{"compound": "K2MgMo2O8·2H2O", "space_group": "P-1, no. 2", "system": "for T = 300 K", "method": "DFT-r2SCAN", "cubic-to-harmonic force ratio in percent at classical thermal displacements": 17}
{"compound": "CaTcO3", "space_group": "Pnma", "system": "at 600 K", "method": "DFT-r2SCAN", "cubic-to-harmonic force ratio in percent at classical thermal displacements": 22, "percent of heat-carrying phonon scattering due to four-phonon processes": 13, "coherence contribution to lattice thermal conductivity in percent": 16}
{"compound": "GeSi64", "space_group": "P-43m, no. 215", "system": "for T = 600 K", "method": "DFT-r2SCAN", "cubic-to-harmonic force ratio in percent at classical thermal displacements": 22, "percent of heat-carrying phonon scattering due to four-phonon processes": 11}
{"compound": "Sc2Te", "space_group": "Pnma", "system": "at 600 K", "method": "DFT-r2SCAN", "cubic-to-harmonic force ratio in percent at classical thermal displacements": 25, "percent of heat-carrying phonon scattering due to four-phonon processes": 9, "coherence contribution to lattice thermal conductivity in percent": 22}
{"compound": "KBS2O8", "space_group": "P4/ncc, no. 130", "system": "for T = 600 K", "method": "DFT-r2SCAN", "cubic-to-harmonic force ratio in percent at classical thermal displacements": 18}
{"compound": "fairfieldite (Ca2Mn(PO4)2·2H2O)", "system": "for T = 600 K", "method": "r²SCAN+U", "cubic-to-harmonic force ratio in percent at classical thermal displacements": 22, "percent of heat-carrying phonon scattering due to four-phonon processes": 17, "coherence contribution to lattice thermal conductivity in percent": 38}
{"compound": "LaCN2F", "space_group": "P2_1/m, no. 11", "system": "for T = 300 K", "method": "DFT-r2SCAN", "cubic-to-harmonic force ratio in percent at classical thermal displacements": 15, "percent of heat-carrying phonon scattering due to four-phonon processes": 13, "coherence contribution to lattice thermal conductivity in percent": 9}
{"compound": "anti-CdCl2-type Y2C", "system": "for T = 300 K", "method": "r²SCAN+rVV10", "cubic-to-harmonic force ratio in percent at classical thermal displacements": 17, "percent of heat-carrying phonon scattering due to four-phonon processes": 4, "coherence contribution to lattice thermal conductivity in percent": 0.00}
{"compound": "IrNiBiO6", "space_group": "P4_2nm, no. 102", "system": "for T = 300 K", "method": "r²SCAN+U", "cubic-to-harmonic force ratio in percent at classical thermal displacements": 14, "percent of heat-carrying phonon scattering due to four-phonon processes": 5, "coherence contribution to lattice thermal conductivity in percent": 2}
{"compound": "InGeS3", "space_group": "C2/m, no. 12", "system": "for T = 600 K", "method": "r²SCAN+rVV10", "cubic-to-harmonic force ratio in percent at classical thermal displacements": 25, "percent of heat-carrying phonon scattering due to four-phonon processes": 21, "coherence contribution to lattice thermal conductivity in percent": 15}
{"compound": "PbFe3PO14SH6", "space_group": "R3m, no. 160", "system": "for T = 300 K", "method": "r²SCAN+U", "cubic-to-harmonic force ratio in percent at classical thermal displacements": 15}
{"compound": "AgSrF4", "space_group": "C2/m, no. 12", "system": "for T = 300 K", "method": "DFT-r2SCAN", "cubic-to-harmonic force ratio in percent at classical thermal displacements": 25, "percent of heat-carrying phonon scattering due to four-phonon processes": 16, "coherence contribution to lattice thermal conductivity in percent": 8}